{"formula": "PbGe2Si3N8", "sg": "R-3m", "xc": "PET-OMat-S+D3(BJ) (machine-learned potential)", "cell volume V (hexagonal axes) [Å³]": 419.5, "number of formula units Z": 3}
{"formula": "TaS₂", "sg": "Pa3̄, #205", "xc": "r2SCAN+D3(BJ)", "unit cell volume (Z = 4) [Å³]": 219.8}
{"formula": "Y₂Pt₆Si", "sg": "R3̄m, #166", "xc": "PBEsol", "unit cell volume (hexagonal axes, 27 atoms) [Å³]": 465.7}
{"formula": "h-BN", "sg": "P63/mmc", "xc": "GFN1-xTB (tight binding)", "unit cell volume (4 atoms) [Å³]": 37.26, "volume per atom [Å³]": 9.315}
{"formula": "Ca₃Mg₂Bi₂Te₂", "sg": "R3̄m, #166", "xc": "r2SCAN", "unit cell volume (hexagonal axes) [Å³]": 843.5, "number of atoms in the cell": 27}
{"formula": "CsRbIn₂O₂", "sg": "P1, #1", "xc": "r2SCAN", "volume of the unit cell [Å³]": 160.5, "number of formula units Z": 1}
{"formula": "W₃S₈O", "sg": "Cmmm, #65", "xc": "r2SCAN", "conventional cell volume (24 atoms) [Å³]": 631.2}
{"formula": "MgLaPt", "sg": "P4/nmm, #129", "xc": "r2SCAN+SOC", "conventional cell volume [Å³]": 141.3, "number of atoms in the cell": 6, "volume per atom [Å³]": 23.56}
{"formula": "CaCuN", "sg": "P4₂/mmc, #131", "xc": "r2SCAN", "unit cell volume (Z = 2) [Å³]": 90.84}
{"formula": "TaSnS2Se2", "sg": "Pm", "xc": "rev-vdW-DF2", "cell volume V (6 atoms) [Å³]": 143.6, "volume per atom [Å³]": 23.94}
{"formula": "ordered Ta₀.₅Nb₁.₅Mn", "sg": "Fmm2, #42", "xc": "r2SCAN", "unit cell volume [Å³]": 391.3, "number of atoms in the cell": 24}
{"formula": "KBiF₄", "sg": "P2₁/m, #11", "xc": "r2SCAN", "volume of the unit cell (12 atoms) [Å³]": 182.2, "volume per atom [Å³]": 15.18}